Gd$_2$Ti$_2$O$_5$Te$_2$ (I4/mmm, tetragonal) by r2SCAN meta-GGA → mean Gd spin moment together with the spin it induces in its surroundings 6.99 μB
Ni$_2$SiO$_4$ (Fd$\bar{3}$m, cubic) by r2SCAN+U → mean Ni spin moment together with the spin it induces in its surroundings 2 μB
Ba4TiIrO8 (Cmmm) by r2SCAN meta-GGA → mean Ir spin moment together with the spin it induces in its surroundings 1 μB
Ba$_2$RhF$_8$ (C2/m, monoclinic) by r2SCAN meta-GGA → mean Rh spin moment together with the spin it induces in its surroundings 1 μB
ScCoSn (P4/nmm, tetragonal) by r2SCAN meta-GGA (remark: With all its spins parallel, the crystal lies 24 meV per spin above this order in r2SCAN, which is far less than in the model. So its spins don't follow the model, and none of these values can be relied on) → mean Co spin moment together with the spin it induces in its surroundings 1.2 μB
(NH$_4$)$_2$VF$_5$ (Pnma, orthorhombic) by r2SCAN+U+rVV10 → mean V spin moment together with the spin it induces in its surroundings 2 μB
Co$_2$MoGa (P4/mmm, tetragonal) by r2SCAN meta-GGA (remark: The state that began with all its spins parallel has lost its moments, and lies 87 meV per spin above this order in r2SCAN, which is far less than parallel spins do in the model. So its spins don't follow the model, and none of these values can be relied on) → mean Co spin moment together with the spin it induces in its surroundings 1.13 μB
GdBe$_3$As$_3$ (R$\bar{3}$, rhombohedral) by r2SCAN meta-GGA → mean Gd spin moment together with the spin it induces in its surroundings 7 μB